Simulation summary

PBEsol predicts that PtRh₄ (space group I4/m) has a cell volume of 138.0 Å³ and a number of formula units Z of 2. PBEsol+D3(BJ) gives AuCu₅Ga₂ (space group I4/mmm) a cell volume V (16 atoms) of 198.4 Å³ and a volume per atom of 12.40 Å³. PET-OMat-S (machine-learned potential) predicts that La₂PtMgN (space group P4/mmm) has a volume of the conventional unit cell (Z = 1) of 108.1 Å³. HSE06 predicts that Cu₂HfTe₃ (space group C2/m) has a cell volume of 602.3 Å³ and a number of atoms in the cell of 24.